Computed values

Task: estimate the LDA result for BaZnO2 in Cmcm.
Answer: unit cell volume (16 atoms) 236.2 Å³ and volume per atom 14.77 Å³

Task: estimate the r²SCAN result for skutterudite Ir<sub>2</sub>S<sub>3</sub>Sn<sub>3</sub> in R-3, No. 148.
Answer: unit-cell volume (hexagonal axes) 2014 Å³ and number of atoms in the cell 96

Task: estimate the r²SCAN+rVV10 result for C<sub>4</sub>H<sub>8</sub>Cl<sub>2</sub>O in C2/c, No. 15.
Answer: unit-cell volume (Z = 8) 1349 Å³

Q: What does r²SCAN+rVV10 give for Br<sub>6</sub>CdTi in R-3, No. 148?
A: The unit-cell volume (hexagonal axes, 24 atoms) is 656.7 Å³ and the volume per atom is 27.36 Å³.

Q: What does r²SCAN+U give for CrFeO<sub>3</sub> in R-3, No. 148?
A: The conventional cell volume (hexagonal axes, 30 atoms) is 298.2 Å³.

Q: What does r²SCAN give for Nb₃MoCN₃ in Pmm2?
A: The unit cell volume is 86.06 Å³ and the number of formula units Z is 1.

Q: What does r²SCAN give for CsNdO<sub>12</sub>P<sub>4</sub> in P2<sub>1</sub>, No. 4?
A: The volume of the unit cell is 576.0 Å³, the number of atoms in the cell is 36 and the volume per atom is 16.00 Å³.

Q: What does WC give for AsBiLa<sub>3</sub>Sb in C2/c, No. 15?
A: The unit-cell volume is 782.1 Å³, the number of atoms in the cell is 24 and the volume per atom is 32.59 Å³.

Task: estimate the PBEsol result for Ag<sub>2</sub>Pt in Cmcm, No. 63.
Answer: cell volume (12 atoms) 192.6 Å³ and volume per atom 16.05 Å³

Task: estimate the r²SCAN+rVV10 result for Co<sub>2</sub>CuSe<sub>3</sub> in R3m, No. 160.
Answer: cell volume (hexagonal axes, 18 atoms) 303.1 Å³

Task: estimate the MACE-MPA-0 (machine-learned potential) result for LaScPd2 in P4/mmm.
Answer: unit cell volume (4 atoms) 84.72 Å³

Q: What does r²SCAN give for OsP<sub>4</sub>Ru in P2/m, No. 10?
A: The unit cell volume is 88.09 Å³ and the number of atoms in the cell is 6.

Q: What does r²SCAN give for VFeCo4Ga2 in R-3m?
A: The volume of the unit cell (hexagonal axes) is 279.8 Å³ and the number of formula units Z is 3.

Task: estimate the PBEsol+D3 result for Ca6Si2SO in C2/m.
Answer: unit-cell volume (Z = 2) 464.8 Å³

Q: What does PBEsol give for CLiNO in Cmcm, No. 63?
A: The unit cell volume (16 atoms) is 171.5 Å³.

Task: estimate the r²SCAN result for Ga<sub>2</sub>Mn<sub>5</sub>Si in I4/mmm, No. 139.
Answer: unit-cell volume 205.6 Å³ and number of formula units Z 2

Q: What does HSE06 give for γ-Ge<sub>4</sub>O<sub>9</sub>Pb?
A: The cell volume (28 atoms) is 358.4 Å³.

Task: estimate the PBEsol result for GeO<sub>4</sub>Ti in P-4m2, No. 115.
Answer: volume of the conventional unit cell 58.23 Å³ and number of formula units Z 1

Task: estimate the r²SCAN result for NaP<sub>3</sub>Rh<sub>6</sub>Si in P-6m2, No. 187.
Answer: volume of the conventional unit cell 152.7 Å³ and number of formula units Z 1

Q: What does r²SCAN+rVV10 give for CoPb<sub>15</sub>S<sub>48</sub> in Cm, No. 8?
A: The cell volume V (128 atoms) is 3292 Å³.

Task: estimate the r²SCAN+rVV10 result for As<sub>2</sub>BrHg<sub>2</sub>P in C2/c, No. 15.
Answer: cell volume V (24 atoms) 584.4 Å³

Q: What does PET-MAD-S 1.6 (machine-learned potential) give for HfO<sub>8</sub>TiZr<sub>2</sub> in P-4m2, No. 115?
A: The unit cell volume (12 atoms) is 131.0 Å³.

Task: estimate the SevenNet-0 (machine-learned potential) result for AsGaInP in I2<sub>1</sub>2<sub>1</sub>2<sub>1</sub>, No. 24.
Answer: cell volume 397.2 Å³ and number of formula units Z 4

Task: estimate the r²SCAN result for CaLiSn in P-6m2, No. 187.
Answer: unit cell volume 225.3 Å³ and number of atoms in the cell 9